DFT results

Yb2SbI (R-3m) / r²SCAN+rVV10 / energy above hull 34 meV/atom / cohesive energy 3.55 eV/atom / states at Fermi level 0.48 per eV per atom / unenhanced Sommerfeld coefficient 4.48 mJ/(mol K²) / density 7.79 g/cm³ / formation energy with spin-orbit coupling -1.332 eV/atom